Calculated properties

BiAsO3 (P21/m) | HSE06 | calculated minimum direct band gap: 3.27 eV
Cu1 Lu1 Pb1 S1 Se2 (Pnma, #62) | r²SCAN (remark: without LO-TO splitting) | highest-frequency Γ mode without LO–TO splitting: 287 cm⁻¹